{"compound": "LaPd4Ag2", "space_group": "I4/mmm", "method": "HSE06", "remark": "doubtful: it includes the strain energy of another functional's geometry", "formation energy [eV per atom]": -0.56}
{"compound": "tetragonal ordered BeS0.5Se0.5", "space_group": "I-42d", "system": "at 10 GPa", "method": "mTASK", "calculated band gap [eV]": 4.10}
{"compound": "rhombohedral uranium antimonide", "space_group": "R-3m", "method": "r2SCAN+rVV10", "ω_p [eV]": 2.21, "RMS Fermi velocity [×10⁵ m/s]": 4.52, "product of electrical resistivity ρ and carrier mean free path λ [×10⁻¹⁶ Ω m²]": 48.5, "minimum unscreened plasma frequency [eV]": 1.97, "highest plasma frequency ω_p in any direction [eV]": 2.32, "resistivity × MFP along the best axis [×10⁻¹⁶ Ω m²]": 44.3}
{"compound": "trigonal CaRhTeO6", "space_group": "P312", "method": "r2SCAN shifted to the HSE06 gap", "long-wavelength refractive index": 2.26, "electronic part of the relative permittivity (ε_el)": 5.12, "refractive index at 589 nm": 2.11, "birefringence Δn at long wavelengths": 0.409, "birefringence (λ = 589 nm)": 1.688, "threshold energy for direct absorption of 1 per micrometer [eV]": 1.76}
{"compound": "monoclinic Cd2Sn2AsP3", "space_group": "C2", "method": "PET-MAD-S 1.6 (machine-learned potential)", "lowest ω_opt(Γ) (< 0 if imaginary) [1/cm]": 56.40}
{"compound": "TaTiNb4Ge4", "space_group": "P4/m", "system": "+0.75% biaxial strain in the (110) plane", "method": "PBEsol", "density of states N(E) averaged over approximately E_F ± 0.2 eV [states/eV per atom]": 0.561, "strain energy per atom [meV per atom]": 1.828, "average in-plane stress (σ_xx + σ_yy)/2 (tensile > 0) [GPa]": 2.535}
{"compound": "orthorhombic La2Si4CN6", "space_group": "Pnma", "system": "p-type carriers", "method": "r2SCAN with spin–orbit coupling", "absolute Seebeck coefficient S(T = 900 K) at doping level N = 1e+18 cm⁻³ [uV/K]": 726, "absolute Seebeck coefficient S(T = 900 K) at doping level N = 1e+19 cm⁻³ [uV/K]": 528, "absolute Seebeck coefficient S(T = 900 K) at doping level N = 1e+20 cm⁻³ [uV/K]": 331, "absolute Seebeck coefficient S(T = 900 K) at doping level N = 1e+21 cm⁻³ [uV/K]": 151}
{"compound": "tetragonal W3NiRh4", "space_group": "I4/mmm", "method": "r2SCAN", "ω_p [eV]": 3.98, "RMS Fermi velocity [×10⁵ m/s]": 3.65, "product of electrical resistivity ρ and carrier mean free path λ [×10⁻¹⁶ Ω m²]": 13.0, "minimum unscreened plasma frequency [eV]": 2.79, "highest plasma frequency ω_p in any direction [eV]": 4.46, "resistivity × MFP along the best axis [×10⁻¹⁶ Ω m²]": 10.6}
{"compound": "rhombohedral TaMn3", "space_group": "R-3m", "method": "r2SCAN", "density of states at the Fermi level [per eV per atom]": 0.86}
{"compound": "trigonal W3MoSe6S2", "space_group": "P3m1", "method": "r2SCAN and r2SCAN+rVV10", "remark": "signs depend on the cell's orientation", "Pockels tensor component r22 [pm/V]": 0.24, "Pockels tensor component r33 [pm/V]": 0.12, "Pockels tensor component r51 [pm/V]": 0.01, "Pockels tensor component r13 [pm/V]": 0.00}
{"compound": "monoclinic YScTe3", "space_group": "P2/m", "method": "r2SCAN+rVV10", "formation energy [eV per atom]": -1.55}
{"compound": "monoclinic ordered Mg0.125Zn0.875O", "space_group": "Cm", "method": "r2SCAN, of the electrons alone, at long wavelengths", "refractive index anisotropy (Δn)": 0.015, "optical index n": 2.014}
{"compound": "monoclinic BaZrSi2O7", "space_group": "C2", "method": "r2SCAN", "magnitude of the Zr quadrupole coupling constant [MHz]": 29.0, "highest ν_NQR(Zr) [MHz]": 8.69, "principal EFG component V_zz at the Si site [×10²¹ V/m²]": -2.97, "electric field gradient asymmetry η at the silicon nucleus": 0.79}
{"compound": "tetragonal ordered Mg0.25Zn0.75O", "space_group": "I-42m", "system": "(1 0 2) slab", "method": "r2SCAN", "surface IP [eV]": 5.94}
{"compound": "orthorhombic CH4O2N2", "space_group": "P212121", "method": "r2SCAN+rVV10", "bulk modulus divided by modulus of rigidity": 2.85, "longitudinal sound velocity [km/s]": 5.21, "transverse sound velocity [km/s]": 2.55, "v_m [km/s]": 2.86, "Debye temperature [K]": 427, "κ_min [W/m·K]": 1.4}
{"compound": "orthorhombic Mo3SiC", "space_group": "Cmcm", "method": "r2SCAN-L", "calculated band gap [eV]": 0.00}
{"compound": "orthorhombic Ni2MnIrO8", "space_group": "Cmmm", "method": "r2SCAN+U", "lightness (L*)": 64, "colour parameter a*": 2, "b* (CIELAB color)": 9, "CIELAB chroma": 9}
{"compound": "tetragonal CaPd2Ga2", "space_group": "I4/mmm", "method": "r2SCAN", "N_3d(E_F) of Ca in states/(eV·Ca atom)": 0.35, "N_4d(E_F) of Pd in states/(eV·Pd atom)": 0.26, "N_4s(E_F) of Ga in states/(eV·Ga atom)": 0.045, "N_4p(E_F) of Ga in states/(eV·Ga atom)": 0.51}
{"compound": "orthorhombic BaSrGa4O8", "space_group": "Imm2", "method": "r2SCAN", "average volume per atom [A^3/atom]": 14.7}
{"compound": "monoclinic Co2Pd3Ni4", "space_group": "C2/m", "system": "(0 0 1) slab, thickness t = 22.0 Å", "method": "PET-OMat-S (machine-learned potential)", "surface energy per unit area [J/m2]": 1.94}
{"compound": "cubic GdCu4Ag", "space_group": "F-43m", "method": "r2SCAN", "density of states at the Fermi level [per eV per atom]": 0.46}
{"compound": "TiS", "space_group": "P63/mmc", "method": "r2SCAN", "average self-force constant of Ti [N/m]": 147, "average self-force constant of S [N/m]": 181}
{"compound": "Ba2Pd3Ga", "space_group": "Pmm2", "method": "MACE-MPA-0 (machine-learned potential)", "lowest ω_opt(Γ) (< 0 if imaginary) [1/cm]": 47.97}
{"compound": "monoclinic Li3PrPm2Se6", "space_group": "C2/m", "method": "r2SCAN", "m_e*[100] [m_0]": 0.42, "electron m* (∥ b) [m_0]": 0.42, "m_e* (⊥ ab) [m_0]": 0.50}